Calculated properties

Crystal	Space group	Functional	Result
orthorhombic NbMoAgAl5	Pmm2, #25	rMS-RPBEl	cell volume 126.4 Å³; number of atoms in the cell 8
cubic Ca2Rh	Fm-3m, #225	optB88-vdW	cell volume 321.5 Å³; number of formula units Z 4
triclinic Dy2Ga5Ge7	P1, #1	DFT-r2SCAN	cell volume 310.1 Å³; number of formula units Z 1
monoclinic LaMnF5	C2/c, #15	r2SCAN+U	cell volume (28 atoms) 484.7 Å³
monoclinic Ta2WMo2	C2/m, #12	DFT-PBEsol	cell volume (Z = 2) 162.1 Å³
monoclinic MnFeCo2Ni4	C2/m, #12	DFT-PBEsol	cell volume (Z = 2) 169.9 Å³; volume per atom 10.62 Å³
hexagonal ErPdPb	P-62m, #189	DFT-r2SCAN	cell volume 198.7 Å³; number of atoms in the cell 9; volume per atom 22.08 Å³
NpAs	Fm-3m	DFT-PBEsol	cell volume (Z = 4) 185.8 Å³